* Sc₅Mo₂ in #139: PBEsol unit cell volume (14 atoms) 291.8 Å³, volume per atom 20.84 Å³
* Au3AsS3 in R3c: PBEsol unit cell volume (hexagonal axes) 865.7 Å³, number of atoms in the cell 42
* ordered CaSn₂Se₁.₅S₁.₅ in #10: PBEsol unit cell volume 301.0 Å³, number of atoms in the cell 12
* C₂H₆Te₆ in #14: rVV10 volume of the conventional unit cell (Z = 2) 606.9 Å³
* ordered In₀.₅Al₀.₅N in #156: PET-OMAD-S+D3(BJ) (machine-learned potential) cell volume (4 atoms) 50.72 Å³
* InGa3B2N6 in P3m1: PET-OMAD-S (machine-learned potential) volume of the unit cell 121.9 Å³, number of formula units Z 1, volume per atom 10.15 Å³
* HoPt in #63: r2SCAN conventional cell volume (Z = 4) 172.6 Å³
* NpP₂O₆F₂ in #12: r²SCAN+rVV10 unit cell volume 302.3 Å³, number of formula units Z 2